{"compound": "orthorhombic GaAl2P3 (gallium aluminum phosphide)", "space_group": "Imm2", "method": "LDA", "unit cell volume (12 atoms) [Å³]": 241.1}
{"compound": "Ga4Se3S", "space_group": "Cm", "method": "rev-vdW-DF2", "unit cell volume [Å³]": 385.7, "number of formula units Z": 2}
{"compound": "tetragonal Hf6Ni5Sb8 (hafnium nickel antimonide)", "space_group": "I-4", "method": "r2SCAN", "unit cell volume (Z = 2) [Å³]": 730.0}
{"compound": "SrCaPb", "space_group": "Pnma", "method": "HSE06", "unit cell volume [Å³]": 431.6, "number of formula units Z": 4, "volume per atom [Å³]": 35.97}
{"compound": "Na7CaSi8O7N9", "space_group": "P1", "method": "r2SCAN+rVV10", "unit cell volume (32 atoms) [Å³]": 369.9}
{"compound": "rhombohedral MgNa2C2O6", "space_group": "R-3m", "method": "r2SCAN", "unit cell volume (hexagonal axes, 33 atoms) [Å³]": 346.3}
{"compound": "hexagonal intermetallic SrPtCd", "space_group": "P-62m", "method": "r2SCAN", "unit cell volume [Å³]": 218.0, "number of formula units Z": 3, "volume per atom [Å³]": 24.22}
{"compound": "HfSnSe2Te2", "space_group": "Pm", "method": "rev-vdW-DF2", "unit cell volume [Å³]": 175.8, "number of formula units Z": 1}
{"compound": "monoclinic BiSbBr6", "space_group": "C2", "method": "PBE+D3(BJ)", "unit cell volume (16 atoms) [Å³]": 555.8}
{"compound": "orthorhombic intermetallic Ag3CuAu2Sn2", "space_group": "Amm2", "method": "PBEsol", "unit cell volume [Å³]": 282.3, "number of formula units Z": 2}
{"compound": "monoclinic Cd2Ge2AsP3", "space_group": "C2", "method": "r2SCAN+rVV10", "unit cell volume [Å³]": 365.6, "number of atoms in the cell": 16, "volume per atom [Å³]": 22.85}
{"compound": "Al", "space_group": "Fm-3m", "method": "r2SCAN", "unit cell volume [Å³]": 63.48, "number of atoms in the cell": 4}
{"compound": "tetragonal Y2PBi", "space_group": "P4/nmm", "method": "HSE06", "unit cell volume [Å³]": 243.3, "number of atoms in the cell": 8}
{"compound": "CdZnPbO4", "space_group": "Imma", "method": "PET-OMat-S (machine-learned potential)", "unit cell volume (28 atoms) [Å³]": 395.7, "volume per atom [Å³]": 14.13}
{"compound": "orthorhombic CdTi2O5 (cadmium titanium oxide)", "space_group": "Cmcm", "method": "r2SCAN", "unit cell volume [Å³]": 369.9, "number of atoms in the cell": 32}
{"compound": "tetragonal intermetallic Ti3Ru2Al", "space_group": "P4/mmm", "method": "PET-OMat-S (machine-learned potential)", "unit cell volume (Z = 1) [Å³]": 90.46, "volume per atom [Å³]": 15.08}